Simulation summary

1. zincblende AlN(110) surface, 9.3 Å thick film: PBE+D3 surface ionization energy 5.61 eV; vs experiment: AlN (P63mc): surface ionisation energy = 9.5 eV (air-exposed epitaxial film, unchanged after sputter and anneal, synchrotron ARUPS)
2. PbHgSe2, sheet, +1.5% biaxial strain in its plane: PBEsol+D3 ionization energy 6.02 eV